Calculated properties

According to GGA-PBE, Pd4CoSm4As5 [Cmcm] has a unit cell volume of 1118 Å³ and a number of formula units Z of 4.
At the r²SCAN level, TlHfO(AsO4) [P41] shows a unit cell volume (Z = 4) of 538.9 Å³.
At the r²SCAN level, AlTi4N2 [Cmcm] shows a unit-cell volume of 350.3 Å³, a number of atoms in the cell of 28 and a volume per atom of 12.51 Å³.
According to r²SCAN, fluorite-type nickel disilicide has a unit cell volume (12 atoms) of 156.0 Å³.
According to r²SCAN, CaMn2GeN4 [Cmmm] has a volume of the conventional unit cell (Z = 2) of 165.0 Å³.
According to r²SCAN, W2RhB2 [Cmmm] has a conventional cell volume (10 atoms) of 111.7 Å³.
At the GGA-PBEsol level, TaTi6SiC4 [P-6m2] shows a volume of the unit cell of 146.3 Å³ and a number of atoms in the cell of 12.
According to r2SCAN+D3(BJ), InPS4 [I222] has a volume of the unit cell of 304.4 Å³ and a number of formula units Z of 2.